{"formula": "monoclinic sodium copper zirconium sulfide (Na2Cu2ZrS4)", "sg": "C2/m", "case": "Va(S), Wyckoff 4i, x = 0.2, y = 0, z = 0.2, growth conditions giving the defect its lowest formation energy", "xc": "r2SCAN with HSE06 band edges", "remark": "further charges may be stable", "defect formation energy of the +2 charge state for E_F at the valence band edge [eV]": 0.95, "defect formation energy of the 0 charge state for E_F at the valence band edge [eV]": 2.24}